At the r2SCAN level, YMg5Ni2 (space group Immm, No. 71) shows a wavelength (dip in reflectance) of 620 nm and a reflectance (dip in reflectance) of 64 %.
At the r2SCAN level, NbPt5Cu (space group P4/mmm) shows a wavelength (dip in reflectance) of 690 nm and a reflectance (dip in reflectance) of 53 %.